First-principles data

| Formula | Space group | Functional | R at λ = 450 nm [%] | R at λ = 550 nm [%] | R at λ = 633 nm [%] | R at λ = 650 nm [%] |
|---|---|---|---|---|---|---|
| VHfB₄ | P6/mmm, no. 191 | r²SCAN | 46 | 47 | 55 | 57 |
| Ga₉CuSc₂ | P4/mmm, no. 123 | r²SCAN | 74 | 75 | 75 | 75 |
| AuAg₂Ba₃ | Cmmm, no. 65 | r²SCAN | 49 | 35 | 25 | 26 |
| AlPdO₂ | R3̄m, no. 166 | r²SCAN | 29 | 29 | 34 | 35 |
| Al₄Cu₂Hf₃ | C2/m, no. 12 | r²SCAN | 44 | 46 | 50 | 50 |
| RuZrHf | I4mm, no. 107 | r²SCAN | 56 | 53 | 50 | 50 |
| CoSe2 | P-3m1 | r2SCAN+rVV10 | 50 | 47 | 50 | 49 |
| Pt5Cu2Ge | Pbam | r²SCAN | 54 | 60 | 64 | 64 |